DFT results

Q: What does r²SCAN give for hexagonal Y2Cu3Ga6 [#189]?
A: The mean Bader charge (Y) is 1.72 e, the mean Bader charge (Cu) is -0.75 e and the mean Bader charge (Ga) is -0.20 e.

Task: estimate the r²SCAN+rVV10 result for Rb3TaS4 [Pnma].
Answer: elastic constant (C44) 8.4 GPa, elastic constant (C55) 8.9 GPa and elastic constant (C66) 8.8 GPa